DFT results

r²SCAN run on Ni13Al4Sb2Si2O28 (C2/m), 121Sb Mössbauer spectrum finished: δIS (Sb, rel. to InSb) = 6.91 mm/s, Sb quadrupole coupling constant = 2.79 mm/s, principal EFG component Vzz at the Sb site = -6.36 ×10²¹ V/m², ηQ(Sb) = 0.87
r²SCAN run on K3Cd2SbO6 (C2/m, #12), 121Sb Mössbauer spectrum finished: δIS (Sb, rel. to InSb) = 7.27 mm/s, Sb quadrupole coupling constant = -0.90 mm/s, principal EFG component Vzz at the Sb site = 2.06 ×10²¹ V/m², ηQ(Sb) = 0.10
r²SCAN run on nadorite (PbSbO2Cl), 121Sb Mössbauer spectrum finished: δIS (Sb, rel. to InSb) = -4.12 mm/s, Sb quadrupole coupling constant = 12.67 mm/s, principal EFG component Vzz at the Sb site = -28.9 ×10²¹ V/m², ηQ(Sb) = 0.20
r²SCAN run on GdY2SbO7 (Cmcm, #63), 121Sb Mössbauer spectrum finished: δIS (Sb, rel. to InSb) = 8.13 mm/s, Sb quadrupole coupling constant = -5.90 mm/s, principal EFG component Vzz at the Sb site = 13.5 ×10²¹ V/m², ηQ(Sb) = 0.29
r²SCAN run on Ba2GaSbO6 (Fm-3m), 121Sb Mössbauer spectrum finished: δIS (Sb, rel. to InSb) = 8.11 mm/s, Sb quadrupole coupling constant = 0.00 mm/s
r²SCAN run on Y3Mg2Sb3O14 (R-3m, #166), 121Sb Mössbauer spectrum finished: δIS (Sb, rel. to InSb) = 8.28 mm/s, Sb quadrupole coupling constant = 6.75 mm/s, principal EFG component Vzz at the Sb site = -15.4 ×10²¹ V/m², ηQ(Sb) = 0.29
r2SCAN+rVV10 run on Rb4ZnSb2 (R-3m, #166), 121Sb Mössbauer spectrum finished: δIS (Sb, rel. to InSb) = 0.73 mm/s, Sb quadrupole coupling constant = -4.68 mm/s, principal EFG component Vzz at the Sb site = 10.7 ×10²¹ V/m², ηQ(Sb) = 0.00
r2SCAN+rVV10 run on Ho6FeSb2 (P-62m, #189), 121Sb Mössbauer spectrum finished: δIS (Sb, rel. to InSb) = 1.80 mm/s, Sb quadrupole coupling constant = 0.92 mm/s, principal EFG component Vzz at the Sb site = -2.10 ×10²¹ V/m², ηQ(Sb) = 0.00